{"formula": "K1 Na1 Te1", "sg": "P4/nmm, No. 129", "xc": "PET-OMat-S (machine-learned potential)", "unit cell volume [Å³]": 215.1, "number of atoms in the cell": 6}
{"formula": "CsRbGeSe2S", "sg": "C2/m", "xc": "r²SCAN+rVV10", "cell volume V (Z = 4) [Å³]": 819.8}
{"formula": "Ca1 Cr1 F4", "sg": "I4/mcm, No. 140", "xc": "GGA-PBE", "volume of the unit cell [Å³]": 324.7, "number of formula units Z": 4}
{"formula": "C1 Ge1 Sn6", "sg": "P3m1, No. 156", "xc": "GFN1-xTB (tight binding)", "volume of the unit cell [Å³]": 212.8, "number of formula units Z": 1}